Computed values

compound	symmetry	system	method	remark	result
intermetallic NbWMo14	No. 123	neutral vacancy on the molybdenum sublattice (site 5 of 5), 32-atom cell	HSE	-	D(E) averaged from about 0.4 eV below to about 0.4 eV above EF 0.441 states/eV per atom
Ra2P2S6	No. 14	-	r2SCAN+rVV10 shifted to the HSE06 gap	-	long-wavelength refractive index 2.22; high-frequency dielectric constant ε∞ 4.92; n at 589 nm 2.30; static electronic birefringence 0.109; birefringence at 589 nm 0.119; νd 21
Mg3NiPt2In3	P-62m	-	r²SCAN	-	elastic stiffness constant C11 163 GPa; elastic stiffness constant C12 88.6 GPa; elastic stiffness constant C13 79.6 GPa; elastic stiffness constant C33 90.0 GPa; elastic stiffness constant C44 52.6 GPa
calcium gallium ruthenium oxide (Ca2GaRuO6)	No. 14	-	r²SCAN	-	mean-field estimate of the ordering temperature 48 K; Curie–Weiss temperature -138 K
intermetallic Ni9Zn2Al	No. 123	-	r²SCAN	-	color coordinate L* 85; CIELAB a* -1; color parameter b* 4; CIELAB chroma C* 4
AgGaP2S6	C2	-	r2SCAN and r2SCAN+rVV10	signs depend on the cell's orientation	electronic term of the EO tensor element r22 0.61 pm/V; electronic term of the EO tensor element r61 -0.33 pm/V; electronic term of the EO tensor element r12 -0.33 pm/V; electronic term of the EO tensor element r32 -0.13 pm/V; electronic term of the EO tensor element r41 0.03 pm/V; electronic term of the EO tensor element r52 0.02 pm/V
strontium platinum oxide (Sr2PtO4)	No. 55	-	r²SCAN	-	shear modulus μ 49.9 GPa; E-modulus 130 GPa; Poisson's ratio (μ) 0.31; calculated density 7.22 g/cc; bulk modulus 111 GPa; Ranganathan–Ostoja-Starzewski anisotropy index 0.65
Sr2ScF7	P21/c	at 300 K	r²SCAN	-	phononic part of the thermal conductivity 1.7 W m-1 K-1; isotopically pure lattice thermal conductivity 1.7 W m-1 K-1; lattice thermal conductivity of a polycrystal with 100 nm grains 1.5 W m-1 K-1; phonon thermal diffusivity 0.66 mm²/s; CV 2.65 MJ/(m³ K); heat-capacity-weighted anharmonic phonon linewidth as a percentage of frequency 4.5
indium aluminum antimonide (InAl3Sb4)	No. 215	(100) surface plane, top layer half a plane of InAl, then 2 Sb	r2SCAN+rVV10	-	shift of the outer In atoms toward the vacuum, relative to the slab midplane -0.22 angstrom; shift of the outer Al atoms toward the vacuum, relative to the slab midplane -2.42 angstrom
lead cadmium uranium oxide (PbCdUO6)	No. 65	-	HSEsol	-	V/N 13.8 Å³/atom
rubidium strontium vanadium selenide (RbSrVSe4)	No. 11	-	r2SCAN+rVV10	-	b-axis electron effective mass 0.93 m₀; effective electron mass at 20° to the a direction 2.5 m₀; electron mass 20° off the ab-plane normal 4.5 m₀
calcium silver fluoride (CaAg4F7)	No. 2	-	r²SCAN	-	density of states at the Fermi energy 0.087 per eV per atom
GdSeO3Cl	No. 62	phosphorus on the oxygen site (2-fold site), 1 in 12	SevenNet-0 (machine-learned potential)	-	energy of substitution 4.26 eV
intermetallic ScHfAu2Ga2	No. 187	-	r²SCAN	-	density of states at the Fermi energy 0.49 per eV per atom
potassium gallium hydride (K2GaH5)	No. 123	-	DFT-LDA	doubtful: the gap is so narrow that the bands may be crossed or inverted	computed bandgap energy 0.08 eV
CS2	Pa-3	-	HSE06+BSE	-	binding energy of the lowest Q = 0 exciton 2.523 eV; energy of the first bright exciton 3.501 eV